formula, space group, theory, absorption of a small sphere in water (400 to 700 nm) [μm²/μm³], absorption of a small sphere in water (700 to 1350 nm) [μm²/μm³]
Pt1 Si1 Th1, #109, r²SCAN, 14, 7.2
Al7 Pd2 Y3, #166, r²SCAN, 13, 7.4